Simulation summary

We ran r2SCAN+D3(BJ) on the yttrium indium nitride Y5InN6 (space group P2/m) and found that its volume per atom is 14.2 Å³/atom.

When the gallium aluminum nitride Ga2AlN3 (space group Cmc21) is calculated with HSE06 hybrid DFT, the volume per atom is 11.0 Å³/atom.

When Cr_{Zn} in barium zinc oxide Ba2ZnO3 (space group C2/c) is calculated with r2SCAN with HSE06 band edges, the unpaired electron count at charge -2 is 4.

When C2H8NBr (space group P21/m) is calculated with r2SCAN+rVV10, the energy separation between the two highest valence bands is 0.00 eV.

When Mg2ScAl3O8 (space group Cm) is calculated with r2SCAN meta-GGA (remark: doubtful), the orientationally averaged effective hole mass (harmonic average) is 1.654 m_0.

When V_{Sn} in GeMg2N4Sn (space group Pmn21) is calculated with r2SCAN with HSE06 band edges (remark: further charges may be stable), the ε(4+/3+) − E_v is 0.22 eV, the E_c − ε(4+/3+) is 2.51 eV, the ε(3+/2+) − E_v is 0.66 eV, the E_c − ε(3+/2+) is 2.07 eV, the ε(2+/+) − E_v is 1.51 eV and the E_c − ε(2+/+) is 1.22 eV.

We ran r2SCAN meta-GGA on intermetallic BaSr2CaIn4 (space group R-3m) and found that its volume-specific absorption cross-section σ_abs/V of a small sphere in H₂O (400–700 nm) is 28 μm²/μm³ and its volume-specific absorption cross-section σ_abs/V of a small sphere in H₂O (700–1350 nm) is 6.3 μm²/μm³.

When intermetallic CaYCo4 (space group F-43m) is calculated with r2SCAN meta-GGA, the average QTAIM charge of Ca is 1.21 e, the average QTAIM charge of Y is 1.48 e and the average QTAIM charge of Co is -0.67 e.

When the strontium lanthanum hafnium oxide SrLa2HfO6 (space group R3) is calculated with r2SCAN meta-GGA, the lowest zone-center optical phonon frequency (negative if imaginary) is 106.0 1/cm, the average ε_∞ is 4.032, the direction-averaged n(0) is 2.008 and the optical anisotropy Δn (n_e − n_o) is -0.056.

When TaRe2B (space group Cmcm) is calculated with Meep, on r2SCAN, the wire-grid polarizer extinction ratio at 365 nm is 46.8 dB and the wire-grid polarizer transmittance at 365 nm is 60 %.

We ran HSE06 + spin-orbit coupling on AsSb3Sn2Zn2 (space group C2) and found that its electrical conductivity divided by relaxation time (undoped, third-best conducting axis, 300 K) is 0.00051 ×10¹⁸ per Ω m s, its electrical conductivity divided by relaxation time (undoped, third-best conducting axis, 600 K) is 0.047 ×10¹⁸ per Ω m s and its electrical conductivity divided by relaxation time (undoped, third-best conducting axis, 900 K) is 0.31 ×10¹⁸ per Ω m s.

We ran ωB97X on BiSTeTl (space group R3m) and found that its computed band gap E_g is 4.44 eV.

We ran r2SCAN + spin-orbit coupling on the cesium sodium titanium fluoride CsNaTiF6 (space group Pbcm) and found that its spin splitting of the valence band is 0.00 meV, its linear-in-k valence-band spin-splitting parameter is 0.00 eV Å, its energy separation of the spin-split conduction bands is 0.00 meV and its conduction band spin splitting parameter α_c is 0.00 eV Å.

We ran HSE06 hybrid DFT on V_{O}^× (next to 1 Ta) in iron tantalum oxide FeTa2O6 (space group C2/m) (36-atom cell) and found that its computed highest occupied to lowest unoccupied eigenvalue gap is 1.092 eV, its total magnetic moment per cell is 14 μ_B and its maximum local spin moment is 3.536 μ_B.

When intermetallic Ba4Au9Al13 (space group P-6m2) is calculated with r2SCAN meta-GGA, the Im ε_inter at ħω = 3 eV is 11 and the Im ε_inter at ħω = 5 eV is 4.8.

We ran r2SCAN meta-GGA on the erbium manganese boride ErMn3B2 (space group P6/mmm) (remark: 4f moments left out) and found that its largest atomic magnetic moment is 2.32 μ_B, its saturation magnetization is 1.08 T, its abs((N_↑ − N_↓)/(N_↑ + N_↓)) at E_F is 47 % and its energy of the lowest non-ferromagnetic order relative to the ferromagnetic state is 43 meV per magnetic atom.